DFT results

NbCl₄ (niobium tetrachloride) in C2/m | r²SCAN+D4 | unit cell volume 500.8 Å³ | number of atoms in the cell 20
Ti₆InSn₂ in P6̄2m | AM05 | unit cell volume (Z = 1) 166.5 Å³ | volume per atom 18.50 Å³
monoclinic silver(I,III) oxide | DFT-r2SCAN | unit cell volume (8 atoms) 108.1 Å³
ScRh4CuIn2 in P4/mmm | DFT-r2SCAN | unit cell volume 123.5 Å³ | number of formula units Z 1
Mg3Cu3Bi4 in P-43m | PET-OMAD-S (machine-learned potential) | unit cell volume 262.5 Å³ | number of formula units Z 1
NaV₆Se₈ in R3̄ | r²SCAN+rVV10 | unit cell volume (hexagonal axes) 919.4 Å³ | number of formula units Z 3 | volume per atom 20.43 Å³
CsZn₄As₃ in P4/mmm | r²SCAN+rVV10 | unit cell volume 181.9 Å³ | number of formula units Z 1
Ti₃ZnGa₂Al₄ in Cmmm | DFT-r2SCAN | unit cell volume (Z = 2) 305.0 Å³ | volume per atom 15.25 Å³